DFT results

We ran r2SCAN+rVV10 on the (010) surface of CsUZrTe5 (Pmma) (ending in half a plane of Cs over 2 Te) and found that its atom-projected moment m of the U atoms closest to the surface is 2.34 μB.
When the (001) surface of MnSiO3 (Pbcn) (ending in O over SiO) is calculated with r2SCAN+U, the atom-projected moment m of the Mn atoms closest to the surface is 3.98 μB.
When the (001) surface of Lu5Ru2O12 (C2/m) (ending in half a plane of Ru over 2 O) is calculated with DFT-r2SCAN, the atom-projected moment m of the Ru atoms closest to the surface is 0.89 μB.
When the (20-1) surface of Mn2TaSe6 (C2/m) (ending in 2 Se over Se) is calculated with r2SCAN+rVV10, the atom-projected moment m of the Mn atoms closest to the surface is 3.46 μB.
We ran DFT-r2SCAN on the (100) surface of MnGaGe (P4/nmm) (ending in MnGaGe over MnGaGe) and found that its atom-projected moment m of the Mn atoms closest to the surface is 3.76 μB.
When the (010) surface of Nb3MoO8 (Cm) (ending in Nb3MoO8 over Nb3MoO8) is calculated with DFT-r2SCAN, the atom-projected moment m of the Mo atoms closest to the surface is 1.51 μB.
When orthorhombic GdRhSi(001) surface (Pnma) (terminated by a half-occupied layer of Si, with a half-occupied layer of Rh, a half-occupied layer of Rh, a half-occupied layer of Si and Gd beneath) is calculated with DFT-r2SCAN, the atom-projected moment m of the Gd atoms closest to the surface is 7.10 μB.
When monoclinic VO3(001) surface (C2/m) (terminated by a half-occupied layer of O, with a half-occupied layer of O and 2 O beneath) is calculated with r2SCAN+rVV10, the atom-projected moment m of the O atoms closest to the surface is 0.58 μB.
We ran DFT-r2SCAN on tetragonal CrRhSnO6(100) surface (P4_2nm) (terminated by 3 O, with CrRhSn beneath) and found that its atom-projected moment m of the Cr atoms closest to the surface is 0.99 μB and its atom-projected moment m of the Rh atoms closest to the surface is 0.39 μB.
When orthorhombic CrCoSi(100) surface (Pnma) (Cr-terminated, with Co beneath) is calculated with DFT-r2SCAN, the atom-projected moment m of the Cr atoms closest to the surface is 3.39 μB and the atom-projected moment m of the Co atoms closest to the surface is 0.85 μB.
When tetragonal GdFe2Si2(103) surface (I4/mmm) (Fe-terminated, with Si beneath) is calculated with DFT-r2SCAN, the atom-projected moment m of the Fe atoms closest to the surface is 2.55 μB and the atom-projected moment m of the Gd atoms closest to the surface is 7.10 μB.
When the (103) surface of V7O13 (P-1) (ending in half a plane of O over half a plane of O and O) is calculated with DFT-r2SCAN, the atom-projected moment m of the V atoms closest to the surface is 0.87 μB.
When trigonal BaZnMnF6(11-20) surface (P312) (F-terminated, with F and F beneath) is calculated with r2SCAN+U, the atom-projected moment m of the Mn atoms closest to the surface is 4.06 μB.
When monoclinic NbCo2B(010) surface (P2_1/c) (terminated by 2 Co, with NbB beneath) is calculated with DFT-r2SCAN, the atom-projected moment m of the Co atoms closest to the surface is 1.38 μB.
When the (110) surface of MnPO4 (Pnma) (ending in O over O and P) is calculated with r2SCAN+U, the atom-projected moment m of the Mn atoms closest to the surface is 3.23 μB.
We ran r2SCAN+U on monoclinic Y2CuFeO6(10-1) surface (P2_1/c) (terminated by 2 O, with O beneath) and found that its atom-projected moment m of the Cu atoms closest to the surface is 0.18 μB and its atom-projected moment m of the Fe atoms closest to the surface is 3.66 μB.
We ran r2SCAN+U on the (010) surface of Mn2HfWO8 (Cmmm) (ending in 2 O over Mn2HfWO4) and found that its atom-projected moment m of the Mn atoms closest to the surface is 3.33 μB.
We ran DFT-r2SCAN on orthorhombic Sr2Fe3O3Se2(100) surface (Pbam) (O-terminated, with Fe and SrSe beneath) and found that its atom-projected moment m of the Fe atoms closest to the surface is 3.18 μB.
When rhombohedral Ba3Mn2PtO9(10-11) surface (R-3m) (terminated by a half-occupied layer of BaO, with Ba beneath) is calculated with r2SCAN+U, the atom-projected moment m of the Mn atoms closest to the surface is 2.51 μB.
When orthorhombic manganese(II) orthosilicate(100) surface (Pnma) (Mn-terminated, with 2 O beneath) is calculated with r2SCAN+U, the atom-projected moment m of the Mn atoms closest to the surface is 3.84 μB.
When orthorhombic BaCu2Ge2O7(011) surface (Pnma) (terminated by a half-occupied layer of O, with a half-occupied layer of O and Ge beneath) is calculated with DFT-r2SCAN, the atom-projected moment m of the Cu atoms closest to the surface is 0.57 μB.
We ran DFT-r2SCAN on hexagonal EuCo2Al9(11-20) surface (P6/mmm) (terminated by a half-occupied layer of Al, with 2 Al and EuCo2Al3 beneath) and found that its atom-projected moment m of the Eu atoms closest to the surface is 6.91 μB.
When orthorhombic Tb6CoTe2(010) surface (Pmc2_1) (Tb-terminated, with Te beneath) is calculated with r2SCAN+rVV10 (remark: 4f moments left out), the atom-projected moment m of the Co atoms closest to the surface is 0.17 μB.
When tetragonal SrMn2As2(001) surface (I4/mmm) (terminated by a half-occupied layer of Sr, with As beneath) is calculated with DFT-r2SCAN (remark: The ionisation energy lies outside the usual range, so it may be wrong), the atom-projected moment m of the Mn atoms closest to the surface is 3.88 μB.